With GGA-PBEsol, we obtain for Cd2Zn3Se3Te2 (R3m) a cell volume (hexagonal axes, 30 atoms) of 806.9 Å³.

With r²SCAN, we obtain for Au$_{2}$MnMg (P4/mmm, #123) a cell volume (4 atoms) of 67.48 Å³.

With r²SCAN, we obtain for AlBe$_{4}$AsSe$_{4}$ (I$\bar{4}$, #82) a cell volume of 367.6 Å³ and a number of formula units Z of 2.

With rev-vdW-DF2, we obtain for RhAcSr (R$\bar{3}$m, #166) a cell volume (hexagonal axes) of 643.3 Å³ and a number of atoms in the cell of 18.